Calculated properties

Formula  Space group  System  Functional  ΔH_sol(Cu) [eV]  Dissolution energy of copper at saturation [eV]  Lattice volume change per dissolved copper atom [Å³]  Solution enthalpy difference (at saturation minus from the element) [eV]
ScHf3N  Pmn21  dilute Cu solute  DFT-r2SCAN  1.47  1.97  -7.8  0.50